First-principles data

Ca2IrZn [Amm2] by r2SCAN -> volume 24 Å³/atom
orthorhombic IrAsS [Pca2$_1$] by r2SCAN -> index of refraction for a-polarized light 3.698, index of refraction for b-polarized light 3.686, n$_c$ 3.711